| formula | space group | theory | result |
|---|---|---|---|
| CsNa₂Sb | #59 | r²SCAN+rVV10 | cell volume (8 atoms) 304.2 Å³ |
| VRuNiSi₃ | #25 | PBEsol | cell volume (Z = 1) 84.24 Å³ |
| hauerite (manganese disulfide) | #205 | PBEsol | cell volume 160.7 Å³; number of atoms in the cell 12; volume per atom 13.39 Å³ |
| Cu₆HfTaTe₇I | #160 | r²SCAN+rVV10 | cell volume (hexagonal axes, Z = 3) 1267 Å³; volume per atom 26.39 Å³ |
| Hf₄Ni₇PdSn₄ | #215 | r²SCAN+rVV10 | cell volume 244.4 Å³; number of atoms in the cell 16 |
| In₂Ga₄PSb₄As | #6 | LDA | cell volume 326.2 Å³; number of formula units Z 1 |
| antifluorite Mg2Sn | Fm-3m | MACE-MPA-0 (machine-learned potential) | cell volume 310.9 Å³; number of atoms in the cell 12; volume per atom 25.91 Å³ |
| HfGe₂O₆ | #136 | r2SCAN | cell volume 187.0 Å³; number of formula units Z 2 |
| Ba₄RhP | #12 | MACE-MPA-0 (machine-learned potential) | cell volume (12 atoms) 575.2 Å³ |
| PdCu₆ | #166 | r²SCAN-L | cell volume (hexagonal axes) 258.5 Å³; number of atoms in the cell 21 |
| TaMoFe₄ | #164 | MACE-MPA-0 (machine-learned potential) | cell volume 152.8 Å³; number of formula units Z 2 |
| MnNi₅ | #189 | r2SCAN | cell volume (6 atoms) 65.90 Å³ |
| Li2BaSiSSe3 | Cm | LDA | cell volume 366.2 Å³; number of atoms in the cell 16 |
| Hf₄N | #221 | PBEsol | cell volume 88.05 Å³; number of atoms in the cell 5 |
| W5Cu | P4/mmm | PBEsol | cell volume (6 atoms) 90.13 Å³ |
| CoWP | #62 | MACE-MPA-0 (machine-learned potential) | cell volume (12 atoms) 143.6 Å³ |